Within r2SCAN and r2SCAN+rVV10, Ga2TeSe2 (space group Cc) (remark: signs depend on the cell's orientation) is found to have an ionic contribution to the Pockels coefficient r33 of 1.44 pm/V, an ionic contribution to the Pockels coefficient r13 of -2.16 pm/V, an ionic contribution to the Pockels coefficient r11 of 1.77 pm/V, an ionic contribution to the Pockels coefficient r51 of -0.43 pm/V, an ionic contribution to the Pockels coefficient r42 of -0.26 pm/V and an ionic contribution to the Pockels coefficient r23 of 0.04 pm/V.

BaMoN4Sr2 (space group No. 31) was studied in DFT (r2SCAN) (remark: signs depend on the cell's orientation), where its ionic contribution to the Pockels coefficient r33 equals 4.38 pm/V, its ionic contribution to the Pockels coefficient r23 equals -1.12 pm/V, its ionic contribution to the Pockels coefficient r13 equals -0.76 pm/V, its ionic contribution to the Pockels coefficient r51 equals -0.66 pm/V and its ionic contribution to the Pockels coefficient r42 equals -0.39 pm/V.

Within r2SCAN and r2SCAN+rVV10, beta-O2Se (remark: signs depend on the cell's orientation) is found to have an ionic contribution to the Pockels coefficient r33 of 6.84 pm/V, an ionic contribution to the Pockels coefficient r51 of 7.68 pm/V, an ionic contribution to the Pockels coefficient r13 of 2.07 pm/V, an ionic contribution to the Pockels coefficient r42 of 1.62 pm/V and an ionic contribution to the Pockels coefficient r23 of -0.91 pm/V.

AlCu2InS2Se2 (space group No. 5) was studied in DFT (r2SCAN) (remark: signs depend on the cell's orientation), where its ionic contribution to the Pockels coefficient r32 equals -1.13 pm/V, its ionic contribution to the Pockels coefficient r43 equals -0.99 pm/V, its ionic contribution to the Pockels coefficient r41 equals 0.10 pm/V, its ionic contribution to the Pockels coefficient r63 equals 0.16 pm/V, its ionic contribution to the Pockels coefficient r52 equals 0.15 pm/V and its ionic contribution to the Pockels coefficient r61 equals 1.26 pm/V.

Within DFT (r2SCAN), Rb2Li5B7O14 (space group Ama2) (remark: signs depend on the cell's orientation) is found to have an ionic contribution to the Pockels coefficient r23 of 0.35 pm/V, an ionic contribution to the Pockels coefficient r42 of 0.12 pm/V, an ionic contribution to the Pockels coefficient r13 of 0.06 pm/V, an ionic contribution to the Pockels coefficient r33 of 0.16 pm/V and an ionic contribution to the Pockels coefficient r51 of -0.24 pm/V.

Within DFT (r2SCAN), AlAs3O9 (space group No. 9) (remark: signs depend on the cell's orientation) is found to have an ionic contribution to the Pockels coefficient r11 of 0.49 pm/V, an ionic contribution to the Pockels coefficient r42 of 0.27 pm/V, an ionic contribution to the Pockels coefficient r23 of 0.25 pm/V, an ionic contribution to the Pockels coefficient r13 of -0.27 pm/V, an ionic contribution to the Pockels coefficient r33 of -0.09 pm/V and an ionic contribution to the Pockels coefficient r31 of -0.07 pm/V.

Within r2SCAN and r2SCAN+rVV10, ordered Sb2Se1.5S1.5 (space group No. 26) (remark: signs depend on the cell's orientation) is found to have an ionic contribution to the Pockels coefficient r42 of 2.59 pm/V, an ionic contribution to the Pockels coefficient r51 of 2.62 pm/V, an ionic contribution to the Pockels coefficient r23 of 0.17 pm/V, an ionic contribution to the Pockels coefficient r33 of -0.19 pm/V and an ionic contribution to the Pockels coefficient r13 of -0.02 pm/V.

MgTe (space group No. 160) was studied in r2SCAN and r2SCAN+rVV10 (remark: signs depend on the cell's orientation), where its ionic contribution to the Pockels coefficient r33 equals 0.71 pm/V, its ionic contribution to the Pockels coefficient r51 equals -0.22 pm/V, its ionic contribution to the Pockels coefficient r13 equals -0.25 pm/V and its ionic contribution to the Pockels coefficient r22 equals 0.11 pm/V.

Within DFT (r2SCAN), AlCaN3Si (space group No. 4) (remark: signs depend on the cell's orientation) is found to have an ionic contribution to the Pockels coefficient r22 of 0.45 pm/V, an ionic contribution to the Pockels coefficient r12 of 0.63 pm/V, an ionic contribution to the Pockels coefficient r61 of 0.50 pm/V, an ionic contribution to the Pockels coefficient r52 of 0.05 pm/V, an ionic contribution to the Pockels coefficient r41 of 0.05 pm/V and an ionic contribution to the Pockels coefficient r43 of 0.10 pm/V.

CdMg2Se3 (space group No. 9) was studied in r2SCAN and r2SCAN+rVV10 (remark: signs depend on the cell's orientation), where its ionic contribution to the Pockels coefficient r33 equals 0.26 pm/V, its ionic contribution to the Pockels coefficient r21 equals 0.11 pm/V, its ionic contribution to the Pockels coefficient r62 equals 0.03 pm/V, its ionic contribution to the Pockels coefficient r11 equals 0.03 pm/V, its ionic contribution to the Pockels coefficient r23 equals -0.05 pm/V and its ionic contribution to the Pockels coefficient r42 equals -0.05 pm/V.

Within DFT (r2SCAN), Al3LaO7Sr (space group No. 35) (remark: signs depend on the cell's orientation) is found to have an ionic contribution to the Pockels coefficient r51 of -0.28 pm/V, an ionic contribution to the Pockels coefficient r23 of 0.16 pm/V, an ionic contribution to the Pockels coefficient r33 of 0.15 pm/V, an ionic contribution to the Pockels coefficient r42 of 0.00 pm/V and an ionic contribution to the Pockels coefficient r13 of 0.10 pm/V.

Within DFT (r2SCAN), NaGaSiO4 (space group P63) (remark: signs depend on the cell's orientation) is found to have an ionic contribution to the Pockels coefficient r33 of -0.62 pm/V, an ionic contribution to the Pockels coefficient r13 of 0.20 pm/V, an ionic contribution to the Pockels coefficient r41 of -0.11 pm/V and an ionic contribution to the Pockels coefficient r51 of 0.09 pm/V.

CuInSe4Si (space group No. 82) was studied in r2SCAN and r2SCAN+rVV10 (remark: signs depend on the cell's orientation), where its ionic contribution to the Pockels coefficient r51 equals 0.14 pm/V, its ionic contribution to the Pockels coefficient r41 equals -1.44 pm/V, its ionic contribution to the Pockels coefficient r13 equals 0.29 pm/V and its ionic contribution to the Pockels coefficient r63 equals -1.16 pm/V.

Within r2SCAN and r2SCAN+rVV10, MoO3 (space group No. 7) (remark: signs depend on the cell's orientation) is found to have an ionic contribution to the Pockels coefficient r42 of 29.0 pm/V, an ionic contribution to the Pockels coefficient r62 of -27.1 pm/V, an ionic contribution to the Pockels coefficient r33 of 20.0 pm/V, an ionic contribution to the Pockels coefficient r53 of -16.1 pm/V, an ionic contribution to the Pockels coefficient r23 of 15.7 pm/V and an ionic contribution to the Pockels coefficient r13 of 7.54 pm/V.

GaNbO4 (space group No. 30) was studied in DFT (r2SCAN) (remark: signs depend on the cell's orientation), where its ionic contribution to the Pockels coefficient r33 equals 4.60 pm/V, its ionic contribution to the Pockels coefficient r42 equals 3.03 pm/V, its ionic contribution to the Pockels coefficient r51 equals 2.74 pm/V, its ionic contribution to the Pockels coefficient r23 equals 1.91 pm/V and its ionic contribution to the Pockels coefficient r13 equals 1.80 pm/V.

AlCuGeSe4 (space group No. 82) was studied in DFT (r2SCAN) (remark: signs depend on the cell's orientation), where its ionic contribution to the Pockels coefficient r63 equals -1.05 pm/V, its ionic contribution to the Pockels coefficient r41 equals -0.57 pm/V, its ionic contribution to the Pockels coefficient r51 equals 0.53 pm/V and its ionic contribution to the Pockels coefficient r13 equals 0.03 pm/V.

Within DFT (r2SCAN), CaLaMgO6Ta (space group No. 7) (remark: signs depend on the cell's orientation) is found to have an ionic contribution to the Pockels coefficient r42 of -2.59 pm/V, an ionic contribution to the Pockels coefficient r23 of -2.32 pm/V, an ionic contribution to the Pockels coefficient r51 of 2.02 pm/V, an ionic contribution to the Pockels coefficient r13 of 1.96 pm/V, an ionic contribution to the Pockels coefficient r11 of -1.03 pm/V and an ionic contribution to the Pockels coefficient r31 of 1.06 pm/V.

Rb2S5 (space group No. 19) was studied in r2SCAN and r2SCAN+rVV10 (remark: signs depend on the cell's orientation), where its ionic contribution to the Pockels coefficient r41 equals 0.86 pm/V, its ionic contribution to the Pockels coefficient r52 equals 0.36 pm/V and its ionic contribution to the Pockels coefficient r63 equals -0.13 pm/V.

FeNb2NiSn2 (space group No. 122) was studied in DFT (r2SCAN) (remark: signs depend on the cell's orientation), where its ionic contribution to the Pockels coefficient r63 equals 1.32 pm/V and its ionic contribution to the Pockels coefficient r41 equals 0.89 pm/V.

Within r2SCAN and r2SCAN+rVV10, Ag2Ga2STe3 (space group No. 5) (remark: signs depend on the cell's orientation) is found to have an ionic contribution to the Pockels coefficient r63 of -0.80 pm/V, an ionic contribution to the Pockels coefficient r12 of 0.89 pm/V, an ionic contribution to the Pockels coefficient r52 of -0.37 pm/V, an ionic contribution to the Pockels coefficient r41 of -0.34 pm/V, an ionic contribution to the Pockels coefficient r43 of -0.72 pm/V and an ionic contribution to the Pockels coefficient r32 of -0.53 pm/V.

gamma-SnF2 (space group P41212) was studied in DFT (r2SCAN) (remark: signs depend on the cell's orientation), where its ionic contribution to the Pockels coefficient r41 equals 0.82 pm/V.

GeO2 (space group Ama2) was studied in DFT (r2SCAN) (remark: signs depend on the cell's orientation), where its ionic contribution to the Pockels coefficient r42 equals -0.69 pm/V, its ionic contribution to the Pockels coefficient r13 equals 0.56 pm/V, its ionic contribution to the Pockels coefficient r51 equals 0.52 pm/V, its ionic contribution to the Pockels coefficient r23 equals -0.42 pm/V and its ionic contribution to the Pockels coefficient r33 equals -0.08 pm/V.

Within r2SCAN and r2SCAN+rVV10, ordered Mg0.5Zn0.5Te (space group No. 31) (remark: signs depend on the cell's orientation) is found to have an ionic contribution to the Pockels coefficient r33 of -0.15 pm/V, an ionic contribution to the Pockels coefficient r13 of -0.18 pm/V, an ionic contribution to the Pockels coefficient r51 of -0.12 pm/V, an ionic contribution to the Pockels coefficient r23 of -0.10 pm/V and an ionic contribution to the Pockels coefficient r42 of -0.07 pm/V.